First-principles data

YGaAl2N4 [Pmm2] by PBEsol -> unit cell volume 98.20 Å³, number of atoms in the cell 8, volume per atom 12.27 Å³
Mg2Zn2H5F3 [Cm] by PBE -> unit cell volume 249.3 Å³, number of atoms in the cell 24, volume per atom 10.39 Å³
cubic ZnIn2S4 [Fd-3m] by r2SCAN+rVV10 -> unit cell volume 1191 Å³, number of formula units Z 8, volume per atom 21.26 Å³
NaLiB2C2 [Pmm2] by PBEsol -> volume of the conventional unit cell 51.95 Å³, number of formula units Z 1
RaU(PO4)2 [C2/c] by r2SCAN+U -> unit cell volume (48 atoms) 655.7 Å³
NaAlS2 [I4/mcm] by PBEsol -> volume of the unit cell 311.0 Å³, number of formula units Z 4
TiMoN2 [P-3m1] by LDA -> unit cell volume (Z = 1) 37.60 Å³
Au2Al3Si5 [Cmm2] by r2SCAN -> conventional cell volume 393.4 Å³, number of formula units Z 2, volume per atom 19.67 Å³
Sn3HfF10 [Pmmm] by SevenNet-0 (machine-learned potential) -> unit cell volume 194.3 Å³, number of formula units Z 1
LaPtZnGa [R3m] by PET-OMAD-S (machine-learned potential) -> volume of the unit cell (hexagonal axes) 248.9 Å³, number of atoms in the cell 12
SrBi2 [P21/m] by r2SCAN+rVV10 -> conventional cell volume 202.9 Å³, number of formula units Z 2
FrAlSe2 [C2/c] by r2SCAN+rVV10 -> unit cell volume 551.5 Å³, number of atoms in the cell 16